First-principles data

When Al$_2$VBr$_8$ (C2/m) is calculated with hybrid DFT (HSE06), the calculated smallest direct band-gap energy E$_g$,dir is 4.15 eV. When a disordered solid solution of CuAl$_{0.9}$Sc$_{0.1}$O$_2$ (P6$_3$/mmc) is calculated with hybrid DFT (HSE06), the calculated band gap including spin-orbit coupling is 3.49 eV, the calculated smallest direct band-gap energy E$_g$,dir is 3.83 eV and the calculated E$_g$ bowing factor is 0.60 eV. We ran DFT (PBEsol) on ordered Mg$_{0.2}$Hg$_{0.6}$Zn$_{0.2}$Te (R3m) (at a pressure of 6 GPa) (remark: doubtful: the gap is so narrow that the bands may be crossed or inverted) and found that its calculated smallest direct gap is 0.098 eV. When Rh$_5$Ni (P4/mmm) is calculated with PET-OMat-S (machine-learned potential), the bulk elastic modulus is 235 GPa. We ran r2SCAN+rVV10 on Mg$_2$AgGaS$_4$ (I$\bar{4}$2m) and found that its formation enthalpy is -1.18 eV/atom. When InAlO$_3$ (Pnma) is calculated with DFT (r2SCAN), the electron–LO-phonon coupling constant α$_e$ is 1.56, the stabilisation energy of the electron polaron is 112 meV, the electron-polaron mass m$_{pol}$ is 0.40 m_0 and the averaged LO-phonon energy E$_{LO}$ is 70 meV. When W2Se3Te (P-6m2) is calculated with HSE06+D3(BJ), the calculated smallest direct gap is 1.466 eV, the Voigt–Reuss–Hill shear modulus is 58.35 GPa, the Young's modulus (Voigt–Reuss–Hill average) is 137.2 GPa, the C11 is 223.6 GPa, the C12 is 38.90 GPa and the C13 is 17.56 GPa. We ran PET-OMat-S (machine-learned potential) on hexagonal AuNTi3 (P6_3/mmc, no. 194) and found that its C44 is 43.66 GPa, its Poisson's ratio (Voigt–Reuss–Hill average) is 0.311, its longitudinal wave speed c$_L$ in a polycrystal is 5.375 km s⁻¹, its polycrystalline transverse sound velocity is 2.813 km s⁻¹ and its Θ$_D$ (elastic) is 386.9 K. We ran DFT (r2SCAN) on YMgAg (P$\bar{6}$2m) and found that its optical absorption per unit volume of a small spherical particle in water between 400 and 700 nm is 25 μm²/μm³ and its optical absorption per unit volume of a small spherical particle in water between 700 and 1350 nm is 5.7 μm²/μm³. When MnCu4Zn7 (P-1) is calculated with DFT (r2SCAN), the resistivity–mean free path product along the worst axis is 20.3 ×10⁻¹⁶ Ω m². We ran DFT (r2SCAN) on Zr$_4$Rh$_{12}$P (Im$\bar{3}$m) and found that its nearest-neighbour Rh–P distance is 2.19 Å, its NN Rh–Rh separation is 2.71 Å and its nearest-neighbour Zr–Rh distance is 2.84 Å. When Zr$_8$Mn (I4/mmm) is calculated with DFT (r2SCAN), the net spin moment is 0.40 Bohr magnetons per atom. When InSe$_3$ (P1) is calculated with r2SCAN and r2SCAN+rVV10, the frequency of the highest polar LO mode is 263 cm⁻¹. When TlPd$_2$S$_3$ (R$\bar{3}$m) is calculated with DFT (r2SCAN), the energy above the hull (EAH) is 0.0 meV atom⁻¹, the cohesive energy per atom is 3.64 eV/atom, the mass density is 6.45 g cm⁻³ and the formation energy E$_f$ calculated with spin–orbit coupling (SOC) is -0.430 eV/atom. We ran r2SCAN+rVV10 on VPS$_4$ (C2/m) and found that its energy above the hull (EAH) is 58 meV atom⁻¹, its cohesive energy per atom is 4.08 eV/atom and its mass density is 3.18 g cm⁻³. We ran r2SCAN+rVV10 on C$_4$H$_7$ClN$_2$Na$_2$O$_4$S (Imma) and found that its absolute value of eQV_zz/h at the nitrogen nucleus is 3.04 MHz, its N NQR frequency ν$_{NQR}$ (highest line) is 2.59 MHz, its principal EFG component V$_{zz}$ at the S site is 20.4 ×10²¹ V/m², its asymmetry parameter η of the S EFG tensor is 0.60, its absolute value of eQV_zz/h at the sulfur nucleus is 34.2 MHz and its S NQR frequency ν$_{NQR}$ (highest line) is 18.1 MHz. When Co$_3$Ga$_2$ (P4/mmm) is calculated with DFT (r2SCAN), the NN Co–Co separation is 2.43 Å and the nearest-neighbour Co–Ga distance is 2.47 Å. We ran r2SCAN+U on LaCo$_3$O$_6$ (C2/m) and found that its constant-volume specific heat capacity at 298 K is 0.424 J/(g K). When AuTiSe$_3$ (C2/m) (NM calculation) is calculated with r2SCAN+rVV10, the volume per atom is 24.3 Å^3/atom. When the tetragonal LiOH (001)/orthorhombic ZrO$_2$ (100) interface is calculated with r2SCAN+rVV10, the work of separation is 0.983 J/m^2, the shortest interatomic distance across the interface is 1.63 Å and the interface dipole is -2.61 eV. When Zr4ZnC2Sb (P-6m2) is calculated with DFT (r2SCAN), the ε$_2$ at 3 eV excluding the intraband (Drude) term is 12 and the ε$_2$ at 5 eV excluding the intraband (Drude) term is 9.3. We ran r2SCAN+D4 on Bi$_2$TeS$_2$ (R3m) and found that its bulk elastic modulus is 32 GPa. We ran DFT (r2SCAN) on WFe$_5$Si (Amm2) and found that its net spin moment is 1.55 Bohr magnetons per atom. When LaCu$_2$Ga$_5$ (Immm) is calculated with DFT (r2SCAN), the La 5d projected DOS at the Fermi level (states/eV per La atom) is 0.38, the La 4f projected DOS at the Fermi level (states/eV per La atom) is 0.13, the Cu 3d projected DOS at the Fermi level (states/eV per Cu atom) is 0.080, the Ga 4s projected DOS at the Fermi level (states/eV per Ga atom) is 0.063 and the Ga 4p projected DOS at the Fermi level (states/eV per Ga atom) is 0.18. We ran r2SCAN with HSE06 band edges on the Li$_{\mathrm{i}}$ defect in CsLiCN$_2$ (P2/c) (under the most favorable growth conditions for the defect) and found that its defect formation energy at mid-gap is 1.14 eV. When Co$_7$Pd (Fm$\bar{3}$m) is calculated with DFT (r2SCAN), the formation enthalpy is 0.06 eV/atom. Experiment gives undoped SrSnO3 (Pnma) a band gap of 3.93 eV. We ran hybrid DFT (HSE06) on the Va$_{\mathrm{O}}^{×}$ defect (site 1 of 3) in strontium stannate (P2$_1$/m) (30-atom supercell) and found that its calculated maximum gap around the Fermi energy is 3.233 eV and its calculated gap between the highest occupied and lowest unoccupied levels is 3.233 eV. When Zr2PdGa (Amm2) is calculated with DFT (r2SCAN) (remark: metallic, and in good metals electrons carry most of the heat), the B/G is 2.84, the longitudinal wave velocity is 4.96 km s⁻¹, the transverse wave speed c$_T$ is 2.43 km s⁻¹, the average sound velocity is 2.73 km s⁻¹, the Debye temp. is 304 K and the theoretical minimum κ$_L$ is 0.76 W/(m K). When Ca$_8$Ir$_2$Pt (Cm) is calculated with DFT (r2SCAN), the volume per atom is 28.8 Å^3/atom. When CoRu$_2$Sb (Fm$\bar{3}$m) ((111) in-plane biaxial strain of +3%) is calculated with rVV10, the volume per atom is 15.6 Å^3/atom. In experiments on In2O3 (Ia-3), the refractive index is 1.95 (at 1250 nm). We ran r2SCANh, of the electrons alone, at long wavelengths on bixbyite indium(III) oxide (Ia$\bar{3}$) and found that its n$_{max}$ − n$_{min}$ is 0.000 and its refr. index is 2.014. We ran SevenNet-l3i5 (machine-learned potential) on MgSn$_4$Se$_5$ (C2/m) and found that its formation enthalpy is -0.57 eV/atom.